DFT results

crystal & space group & theory & lowest zone-center optical phonon frequency (negative if imaginary) [1/cm] \\
\hline
MnRb2Cl4Br2 & I4/mmm, No. 139 & HSE06 & 25.75 \\